Computed values

* TiCr2Ni9 (P4/mmm): r2SCAN bulk modulus 201 GPa
* LaYRu2Si2 (P4mm): r2SCAN mean Bader charge (La) 1.31 e, mean Bader charge (Y) 1.55 e, mean Bader charge (Ru) -1.07 e, mean Bader charge (Si) -0.36 e
* Fm-3m BaTe (100)/F-43m LiAlSi (110) heterostructure, fit 2: r2SCAN+rVV10 with HSE06 band edges valence offset (film less substrate) -1.21 eV, conduction offset (film less substrate) 0.373 eV
* CaY4Au5 (P4/mmm): r2SCAN states at Fermi level with spin-orbit coupling 0.50 per eV per atom
* Hg2SnSiAs4 (I-42m): r2SCAN+SOC formation energy -0.03 eV per atom
* TlAmS2 (R-3m): r2SCAN+rVV10 mean Bader charge (Tl) 0.59 e, mean Bader charge (Am) 1.72 e, mean Bader charge (S) -1.15 e
* TiNb2Fe2Ru2Ga (P-4m2), double counting: fixed, bands: pbesol, kelvin: 600: PBEsol+DMFT at 600 K with a fixed double counting magnetic ions' share of the states at the poorer edge of the gap by DMFT, taken as 0 if there is no gap or a wide band sets it 0.00 %
* NaSCN·2H2O (C2/c): r2SCAN+rVV10 bulk modulus 20 GPa
* MgPd5As2 (C2/m): r2SCAN nearest neighbours (Pd–As) 2.45 Å, nearest neighbours (Mg–Pd) 2.64 Å
* Cu6ZnFe2Sn3S12 (I-4): r2SCAN sizes of spin moments (with spin-orbit coupling, Fe) 3.22 μB
* Ba3Te2O9 (P6_3/mmc), electrons: HSE06 + SOC Seebeck coefficient at 300 K (doping 1e+18 per cm³) -390 μV/K, Seebeck coefficient at 300 K (doping 1e+19 per cm³) -198 μV/K, Seebeck coefficient at 300 K (doping 1e+20 per cm³) -66 μV/K
* Ag14AuSn (Amm2): r2SCAN electrons per atom (filled shells, Ag 4d) 9.9, band centre from the Fermi level (filled shells, Ag 4d) -4.82 eV, electrons per atom (filled shells, Au 5d) 9.8, band centre from the Fermi level (filled shells, Au 5d) -4.60 eV, electrons per atom (filled shells, Sn 5s) 1.6, band centre from the Fermi level (filled shells, Sn 5s) -7.66 eV
* Rh2O3(II): r2SCAN rms displacement at 298 K (Rh, a) 0.047 Å, rms displacement at 298 K (Rh, b) 0.046 Å, rms displacement at 298 K (Rh, c) 0.047 Å, rms displacement at 298 K (O, a) 0.060 Å, rms displacement at 298 K (O, b) 0.059 Å, rms displacement at 298 K (O, c) 0.060 Å
* MnP4O12 (P2_1): r2SCAN+U electron density of states mass 6.8 m_e, effective density of conduction states at 300 K 4.4e+20 per cm³, distance to the next conduction band of its spin 0.00 eV, distance to the conduction bottom of the other spin 0.94 eV, hole mass 28 m_e, hole density of states mass 12 m_e
* Ag3Sn2Si3P6 (I-43m), electrons: HSE06 + SOC Seebeck coefficient at 600 K (doping 1e+18 per cm³) -175 μV/K, Seebeck coefficient at 600 K (doping 1e+19 per cm³) -369 μV/K, Seebeck coefficient at 600 K (doping 1e+20 per cm³) -212 μV/K, Seebeck coefficient at 600 K (doping 1e+21 per cm³) -85 μV/K
* SrIn3Bi3 (P2_1/m): r2SCAN+rVV10 states at the Fermi level per eV per atom of its element (Sr 4d) 0.28, states at the Fermi level per eV per atom of its element (In 5s) 0.13, states at the Fermi level per eV per atom of its element (In 5p) 0.25, states at the Fermi level per eV per atom of its element (Bi 6s) 0.046, states at the Fermi level per eV per atom of its element (Bi 6p) 0.40
* La3InO6 (Cmc2_1), vacant In site (Va_In): HSE06 (remark: further charges may be stable) transition level above valence band (+2/+1) 1.07 eV, transition level below conduction band (+2/+1) 3.20 eV, transition level above valence band (+1/0) 1.43 eV, transition level below conduction band (+1/0) 2.85 eV, transition level above valence band (0/-1) 1.55 eV, transition level below conduction band (0/-1) 2.73 eV
* Cu23Ag17 (P1): r2SCAN volume 14.0 Å³ per atom
* Ag3Ga2InSeS5 (P1): PET-OMat-S (machine-learned potential) volume 23.7 Å³ per atom
* Ba5Ge3F (I4/mcm), F 1s core level, reference: LiF, in space group 225: r2SCAN binding energy shift 3.55 eV, initial state part of the shift 5.86 eV, screening part of the shift -2.31 eV
* Mg2SnGeN4 (Pmn2_1), substitutional Al on the Sn site (Al_Sn), Δμ from equilibrium with the host's decomposition products: r2SCAN with HSE06 band edges (remark: further charges may be stable) formation energy with Fermi level in mid gap 1.25 eV
* Sc6Ge2Se3S (C2/m): r2SCAN states at the Fermi level 0.32 per eV per atom
* CaF2 (Fm-3m), Na-La pair (Na_Ca–La_Ca): HSE06 (remark: shallow levels aren't counted) highest stable charge 1 e
* Cs3ZrF7 (Cm): r2SCAN energy above hull 7 meV/atom, cohesive energy 4.80 eV/atom, density 4.28 g/cm³ [experimental value: Cs3ZrF7 (face-centered cubic, Fm-3m): density = 4.53 g/cm³ (X-ray density)]
* PbBiMnO4 (Pbam): r2SCAN volume 16.2 Å³ per atom
* LaTiAsO2 (Cmcm), holes: r2SCAN + SOC (remark: The undoped crystal's own electrons and holes change the coefficient by 10 μV/K or more up to 10¹⁹ per cm³ at 300 K, up to 10²⁰ at 600 K and up to 10²⁰ at 900 K, and the second set's often at heavier doping and lower temperature too. Those values, of which some even have their sign reversed, hang on the overlap, and on giving electrons and holes the same relaxation time. r2SCAN can close a real gap. HSE06 gives these bands a gap of 0.04 eV) Seebeck coefficient at 600 K (doping 1e+18 per cm³) -23 μV/K, Seebeck coefficient at 600 K (doping 1e+19 per cm³) -5 μV/K, Seebeck coefficient at 600 K (doping 1e+20 per cm³) 67 μV/K
* zincblende HgTe: r2SCAN+rVV10 bulk modulus 43 GPa [experimental value: bulk modulus = 43 GPa (zincblende)]
* amorphous B-Si-Al-O-N (cation ratio B:Si:Al = 35:33:32, N/(N+O) = 0.38): r2SCAN with HSE06's shift (remark: a learned potential made the glass) computed Tauc gap 5.465 eV, refractive index at 633 nm 1.706
* Bi3CmO6 (R3): r2SCAN net moment 7 μB per formula unit, magnetisation 0.50 T
* Fe5Co (P4/mmm): r2SCAN + SOC magnetic anisotropy constant -0.15 MJ/m³, magnetic anisotropy energy -0.011 meV per magnetic atom, spin magnetisation 2.52 T
* AlIn3SnO8 (Cm): PBEsol bulk modulus 121 GPa
* Ag3CrS4 (Pmn2_1): HSE06 computed gap of one spin 2.76 eV